crystal, symmetry, method, heat capacity per unit mass at constant volume and 298 K [J g⁻¹ K⁻¹]
Sr₅CaSe₆, #12, r²SCAN+rVV10, 0.304
Rb₂Sr₂(CO₃)₃, #199, r²SCAN, 0.516
NiSiO₃, #15, r²SCAN+U, 0.616
La2MgPtO6, R-3, r²SCAN, 0.333
BaTe2F10, C2/c, r²SCAN+rVV10, 0.475
2H-SnS₂, #164, r²SCAN+rVV10, 0.370
ZnInGaTe₄, #82, r²SCAN+rVV10, 0.222
RbAg(NO₃)₂, #14, r²SCAN, 0.530
CdCo₂F₆, #162, r²SCAN+U, 0.565
Rb₂TiO₃, #64, r²SCAN, 0.465
KEuMo₂O₈, #2, r²SCAN, 0.448
LaPtSbO₆, #149, r²SCAN, 0.305
CdC₂H₃PO₃·H₂O, #31, r²SCAN+rVV10, 0.703
wulfenite (PbMoO4), I41/a, r²SCAN, 0.319
CuInGeSe₄, #82, r²SCAN+rVV10, 0.292
Cs₂SnF₆, #164, r²SCAN, 0.396